First-principles data

DFT (r2SCAN) run on Cs₂Na₃LiSbAs (space group #6) finished: unit cell volume = 278.9 Å³, number of formula units Z = 1, volume per atom = 34.86 Å³
SevenNet-0 (machine-learned potential) run on Ba2PtCu (space group R3m) finished: unit-cell volume (hexagonal axes, 12 atoms) = 443.8 Å³
SCAN+rVV10 run on ordered Cs₀.₅K₂.₅P (space group #156) finished: unit cell volume = 287.6 Å³, number of atoms in the cell = 8
DFT (r2SCAN) run on GdPd3Si2 (space group Imma) finished: conventional cell volume (24 atoms) = 400.8 Å³
DFT (r2SCAN) run on YTiPd₆ (space group #25) finished: cell volume V = 129.0 Å³, number of atoms in the cell = 8
DFT (r2SCAN) run on CuMg₂InTe₄ (space group #121) finished: unit cell volume (Z = 2) = 513.0 Å³, volume per atom = 32.06 Å³
SevenNet-0 (machine-learned potential) run on LaY₄Au (space group #123) finished: conventional cell volume = 183.2 Å³, number of formula units Z = 1
hybrid DFT (HSE06) run on CrZnSn2O6 (space group R3) finished: volume of the conventional unit cell (hexagonal axes, Z = 3) = 346.6 Å³
PBE+U run on Pb2NiMoO6 (space group I4/m) finished: unit cell volume (20 atoms) = 256.8 Å³
DFT (r2SCAN) run on Sr₂CaGa₄ (space group #71) finished: cell volume (Z = 2) = 386.7 Å³, volume per atom = 27.62 Å³
r2SCAN+rVV10 run on Ba₂ScBi₆ (space group #225) finished: unit cell volume (36 atoms) = 1220 Å³
DFT (r2SCAN) run on LaOsO4 (space group C2/c) finished: unit cell volume = 307.7 Å³, number of atoms in the cell = 24, volume per atom = 12.82 Å³